Computed values

Crystal	Symmetry	Functional	Result
hexagonal BaNbW2N6	P6_3/mcm, No. 193	r²SCAN	unit cell volume 311.6 Å³; number of formula units Z 2; volume per atom 15.58 Å³
Ti3Ge2C2	R-3m	r²SCAN	unit cell volume (hexagonal axes, Z = 3) 275.3 Å³
monoclinic Sr15Ti16SnO48	Cm, No. 8	HSE06	unit cell volume 1907 Å³; number of formula units Z 2
trigonal CuCo3Te6	P-31m, No. 162	r²SCAN+rVV10	volume of the unit cell 211.0 Å³; number of formula units Z 1
tetragonal BaSrPt2Al12	I4/mmm, No. 139	PBEsol	conventional cell volume 642.6 Å³; number of formula units Z 2
Th2Pd2Sb	P4/mbm	r²SCAN	cell volume 239.7 Å³; number of formula units Z 2
In2PSb	R3m	r²SCAN	cell volume V (hexagonal axes, 24 atoms) 727.9 Å³
rutile ZnF2	P42/mnm	PBEsol	volume of the conventional unit cell 69.60 Å³; number of atoms in the cell 6
tetragonal Cd4MgSeTe4	I-4m2, No. 119	SOGGA	volume of the unit cell 648.9 Å³; number of formula units Z 2
In4Al3As4P3	R3m	PBEsol	volume of the conventional unit cell (hexagonal axes, 42 atoms) 1037 Å³; volume per atom 24.70 Å³
Ta3Cr	Fm-3m	r²SCAN	volume of the unit cell (16 atoms) 262.3 Å³; volume per atom 16.39 Å³
triclinic MgIn2Se2Te2	P1, No. 1	PET-OMat-S (machine-learned potential)	unit cell volume 233.5 Å³; number of atoms in the cell 7